Calculated properties

Ti5In3 (space group Cmmm, No. 65); r²SCAN; energy above hull: 26 meV/atom; cohesive energy: 4.04 eV/atom; states at Fermi level: 0.56 per eV per atom; unenhanced Sommerfeld coefficient: 10.64 mJ/(mol K²); density: 6.40 g/cm³
Eu5Ge3 (space group I4/mcm, No. 140); r²SCAN; energy above hull: 0.0 meV/atom; cohesive energy: 3.56 eV/atom; states at Fermi level: 0.96 per eV per atom; unenhanced Sommerfeld coefficient: 18.08 mJ/(mol K²); density: 7.02 g/cm³
BaMg4Ag2 (space group R-3m, No. 166); r²SCAN; energy above hull: 44 meV/atom; cohesive energy: 2.24 eV/atom; states at Fermi level: 0.48 per eV per atom; unenhanced Sommerfeld coefficient: 7.98 mJ/(mol K²); density: 4.09 g/cm³
Pt3In2Si (space group Cmcm); r²SCAN; energy above hull: 0.0 meV/atom; cohesive energy: 5.12 eV/atom; states at Fermi level: 0.29 per eV per atom; unenhanced Sommerfeld coefficient: 4.14 mJ/(mol K²); density: 12.74 g/cm³; formation energy with spin-orbit coupling: -0.669 eV/atom
ZrRuAl5 (space group P4/mmm, No. 123); r²SCAN; energy above hull: 41 meV/atom; cohesive energy: 4.87 eV/atom; states at Fermi level: 0.33 per eV per atom; unenhanced Sommerfeld coefficient: 5.53 mJ/(mol K²); density: 4.59 g/cm³
Ta4Fe4Si7 (space group I4/mmm); r²SCAN; energy above hull: 0.0 meV/atom; cohesive energy: 6.02 eV/atom; states at Fermi level: 0.45 per eV per atom; unenhanced Sommerfeld coefficient: 15.8 mJ/(mol K²); density: 9.69 g/cm³; formation energy with spin-orbit coupling: -0.474 eV/atom
Pt3Cu3In2 (space group Pmmm); r²SCAN; energy above hull: 58 meV/atom; cohesive energy: 4.52 eV/atom; states at Fermi level: 0.24 per eV per atom; unenhanced Sommerfeld coefficient: 4.64 mJ/(mol K²); density: 13.86 g/cm³; formation energy with spin-orbit coupling: -0.312 eV/atom
Sc4CoIn3 (space group P4/mmm); r²SCAN; energy above hull: 1 meV/atom; cohesive energy: 4.02 eV/atom; states at Fermi level: 0.39 per eV per atom; unenhanced Sommerfeld coefficient: 7.36 mJ/(mol K²); density: 5.84 g/cm³
BiIn2SbTe4 (space group P2/m); r2SCAN+rVV10; energy above hull: 84 meV/atom; cohesive energy: 2.82 eV/atom; states at Fermi level: 0.04 per eV per atom; unenhanced Sommerfeld coefficient: 0.64 mJ/(mol K²); density: 6.93 g/cm³; formation energy with spin-orbit coupling: -0.230 eV/atom
LaMgAu4Sn2 (space group R-3m); r²SCAN; energy above hull: 44 meV/atom; cohesive energy: 3.79 eV/atom; states at Fermi level: 0.32 per eV per atom; unenhanced Sommerfeld coefficient: 6.00 mJ/(mol K²); density: 11.39 g/cm³; formation energy with spin-orbit coupling: -0.557 eV/atom
YNiC2 (space group Amm2, No. 38); r²SCAN; energy above hull: 0.0 meV/atom; cohesive energy: 6.44 eV/atom; states at Fermi level: 0.27 per eV per atom; unenhanced Sommerfeld coefficient: 2.52 mJ/(mol K²); density: 5.88 g/cm³
Ti6FeZn5 (space group Immm, No. 71); r²SCAN; energy above hull: 42 meV/atom; cohesive energy: 3.56 eV/atom; states at Fermi level: 0.55 per eV per atom; unenhanced Sommerfeld coefficient: 15.5 mJ/(mol K²); density: 6.16 g/cm³
Ni3RhS6 (space group R3, No. 146); r²SCAN; energy above hull: 76 meV/atom; cohesive energy: 4.15 eV/atom; states at Fermi level: 0.24 per eV per atom; unenhanced Sommerfeld coefficient: 5.8 mJ/(mol K²); density: 5.08 g/cm³
Sr3Pd2Pt7 (space group R-3m); r²SCAN; energy above hull: 0.0 meV/atom; cohesive energy: 5.23 eV/atom; states at Fermi level: 0.53 per eV per atom; unenhanced Sommerfeld coefficient: 15.0 mJ/(mol K²); density: 13.27 g/cm³; formation energy with spin-orbit coupling: -0.755 eV/atom
YbCuSb2 (space group P4/nmm, No. 129); r²SCAN; energy above hull: 0.0 meV/atom; cohesive energy: 3.37 eV/atom; states at Fermi level: 0.60 per eV per atom; unenhanced Sommerfeld coefficient: 5.64 mJ/(mol K²); density: 8.75 g/cm³; formation energy with spin-orbit coupling: -0.625 eV/atom
LaPdZn11 (space group C2/m, No. 12); r²SCAN; energy above hull: 41 meV/atom; cohesive energy: 2.15 eV/atom; states at Fermi level: 0.32 per eV per atom; unenhanced Sommerfeld coefficient: 9.8 mJ/(mol K²); density: 7.78 g/cm³
La4IrIn (space group C2/c, No. 15); r²SCAN; energy above hull: 64 meV/atom; cohesive energy: 4.75 eV/atom; states at Fermi level: 0.74 per eV per atom; unenhanced Sommerfeld coefficient: 10.50 mJ/(mol K²); density: 7.56 g/cm³; formation energy with spin-orbit coupling: -0.542 eV/atom
BaAu2Al (space group Pnma, No. 62); r²SCAN; energy above hull: 2 meV/atom; cohesive energy: 3.85 eV/atom; states at Fermi level: 0.44 per eV per atom; unenhanced Sommerfeld coefficient: 4.16 mJ/(mol K²); density: 9.28 g/cm³; formation energy with spin-orbit coupling: -0.750 eV/atom
SrAu4Zn2Al (space group R-3m); r²SCAN; energy above hull: 92 meV/atom; cohesive energy: 3.19 eV/atom; states at Fermi level: 0.35 per eV per atom; unenhanced Sommerfeld coefficient: 6.56 mJ/(mol K²); density: 10.93 g/cm³; formation energy with spin-orbit coupling: -0.450 eV/atom
HfZrCuSi4 (space group Cmcm, No. 63); r²SCAN; energy above hull: 7 meV/atom; cohesive energy: 5.50 eV/atom; states at Fermi level: 0.25 per eV per atom; unenhanced Sommerfeld coefficient: 4.20 mJ/(mol K²); density: 6.71 g/cm³; formation energy with spin-orbit coupling: -0.558 eV/atom
Y11Rh4Zn9 (space group Cmmm, No. 65); r²SCAN; energy above hull: 27 meV/atom; cohesive energy: 3.90 eV/atom; states at Fermi level: 0.55 per eV per atom; unenhanced Sommerfeld coefficient: 31.4 mJ/(mol K²); density: 6.38 g/cm³
HfPd4Au5 (space group P-1); r²SCAN; energy above hull: 37 meV/atom; cohesive energy: 4.36 eV/atom; states at Fermi level: 0.34 per eV per atom; unenhanced Sommerfeld coefficient: 8.0 mJ/(mol K²); density: 15.89 g/cm³; formation energy with spin-orbit coupling: -0.383 eV/atom
CrAl2 (space group Pnma, No. 62); r²SCAN; energy above hull: 65 meV/atom; cohesive energy: 3.70 eV/atom; states at Fermi level: 0.43 per eV per atom; unenhanced Sommerfeld coefficient: 3.03 mJ/(mol K²); density: 3.97 g/cm³
Ba2Sn2Sb2P (space group C2/m); r2SCAN+rVV10; energy above hull: 60 meV/atom; cohesive energy: 3.66 eV/atom; states at Fermi level: 0.27 per eV per atom; unenhanced Sommerfeld coefficient: 4.48 mJ/(mol K²); density: 5.67 g/cm³; formation energy with spin-orbit coupling: -0.726 eV/atom
LaMg2Ru (space group Cmcm, No. 63); r²SCAN; energy above hull: 29 meV/atom; cohesive energy: 3.60 eV/atom; states at Fermi level: 0.77 per eV per atom; unenhanced Sommerfeld coefficient: 7.24 mJ/(mol K²); density: 5.14 g/cm³
Gd3Mg3AuTl2 (space group P-62m); r²SCAN; energy above hull: 0.0 meV/atom; cohesive energy: 3.28 eV/atom; states at Fermi level: 0.42 per eV per atom; unenhanced Sommerfeld coefficient: 9.00 mJ/(mol K²); density: 8.52 g/cm³; formation energy with spin-orbit coupling: -0.566 eV/atom
Y6Mg23Te (space group Fm-3m); r²SCAN; energy above hull: 0.0 meV/atom; cohesive energy: 2.40 eV/atom; states at Fermi level: 0.60 per eV per atom; unenhanced Sommerfeld coefficient: 42.6 mJ/(mol K²); density: 2.75 g/cm³; formation energy with spin-orbit coupling: -0.190 eV/atom
ZrNbB4 (space group P6/mmm); r²SCAN; energy above hull: 0.0 meV/atom; cohesive energy: 7.06 eV/atom; states at Fermi level: 0.23 per eV per atom; unenhanced Sommerfeld coefficient: 3.18 mJ/(mol K²); density: 6.47 g/cm³
NdPdSb2 (space group P4/nmm, No. 129); r²SCAN (remark: 4f levels left out); energy above hull: 18 meV/atom; states at Fermi level: 0.61 per eV per atom; unenhanced Sommerfeld coefficient: 5.72 mJ/(mol K²); density: 8.24 g/cm³; formation energy with spin-orbit coupling: -0.930 eV/atom
Ti3Ni4Ga2 (space group P-3m1); r²SCAN; energy above hull: 35 meV/atom; cohesive energy: 4.76 eV/atom; states at Fermi level: 0.71 per eV per atom; unenhanced Sommerfeld coefficient: 15.03 mJ/(mol K²); density: 7.44 g/cm³
HfZrTiAl (space group I-4m2, No. 119); r²SCAN; energy above hull: 72 meV/atom; cohesive energy: 5.31 eV/atom; states at Fermi level: 1.15 per eV per atom; unenhanced Sommerfeld coefficient: 10.84 mJ/(mol K²); density: 7.35 g/cm³; formation energy with spin-orbit coupling: -0.230 eV/atom
TiAuGaAl (space group Pmmm, No. 47); r²SCAN; energy above hull: 19 meV/atom; cohesive energy: 4.12 eV/atom; states at Fermi level: 0.48 per eV per atom; unenhanced Sommerfeld coefficient: 4.56 mJ/(mol K²); density: 8.99 g/cm³; formation energy with spin-orbit coupling: -0.503 eV/atom